Calculated properties

According to r2SCAN meta-GGA, PtCu (#221) has a unit cell volume (2 atoms) of 26.83 Å³. At the r²SCAN+rVV10 level, RhOCl2 (#132) shows a unit cell volume of 303.4 Å³ and a number of formula units Z of 4. At the MACE-MPA-0 (machine-learned potential) level, Na2Li2OS (#166) shows a conventional cell volume (hexagonal axes) of 304.5 Å³ and a number of formula units Z of 3. According to DFT-LDA, Ca3Ag2AsP3 (#8) has a cell volume (18 atoms) of 366.1 Å³.